{"formula": "Si₅Ge₆C", "sg": "Pm", "xc": "GFN1-xTB (tight binding)", "cell volume [Å³]": 255.8, "number of formula units Z": 1, "volume per atom [Å³]": 21.31}
{"formula": "Sr₄Mg₂WTeO₁₂", "sg": "R-3", "xc": "r2SCAN+rVV10", "unit cell volume (hexagonal axes, Z = 3) [Å³]": 736.8}